C₁₀H₁₂La₂O₁₆ in P2₁/c, monoclinic by r2SCAN+rVV10 -> volume of the unit cell 791.2 Å³, number of atoms in the cell 80
InSb₁₅Br₄₈ in Cm, monoclinic by HSE06+D3 -> volume of the conventional unit cell (128 atoms) 4118 Å³
Li₂PdO₂ in Immm, orthorhombic by SevenNet-0 (machine-learned potential) -> unit cell volume (10 atoms) 108.0 Å³
C5Si9 in R3m by MACE-MPA-0 (machine-learned potential) -> volume of the conventional unit cell (hexagonal axes) 519.3 Å³, number of formula units Z 3
PbSb₂Te₄ in I4̄m2, tetragonal by PW91 -> unit cell volume (Z = 2) 497.1 Å³
MgZnSe2 in R-3m by PET-OMat-S (machine-learned potential) -> volume of the conventional unit cell (hexagonal axes, 12 atoms) 242.6 Å³
AcBiCr₂O₆ in R3, rhombohedral by r2SCAN+U -> cell volume V (hexagonal axes, Z = 3) 364.8 Å³, volume per atom 12.16 Å³
Ga₂Al₃Sb₅ in Cm, monoclinic by PET-OMAD-S (machine-learned potential) -> volume of the conventional unit cell 577.7 Å³, number of atoms in the cell 20
Ca₂CuO₃ in Immm, orthorhombic by vdW-DF-cx -> cell volume (Z = 2) 147.4 Å³
antiperovskite Mn₃ZnC in Pm3̄m, cubic by DFT-PBE -> cell volume 57.92 Å³, number of formula units Z 1
Mg₃S₂Se in Immm, orthorhombic by DFT-PBEsol -> volume of the conventional unit cell (Z = 2) 219.6 Å³
Fe2CoPt3 in Cmmm by DFT-PBEsol -> unit cell volume 318.3 Å³, number of atoms in the cell 24
Fe2Ni3Ge in P-3m1 by DFT (LDA) -> conventional cell volume (Z = 2) 129.5 Å³
ZrMo₂N₃ in P4/mmm, tetragonal by r2SCAN+rVV10 -> volume of the conventional unit cell 128.4 Å³, number of atoms in the cell 12
FePd in R-3m by EAM (force field) -> conventional cell volume (hexagonal axes) 79.70 Å³, number of formula units Z 3
Pd3Fe in P63/mmc by EAM (force field) -> volume of the unit cell 112.9 Å³, number of formula units Z 2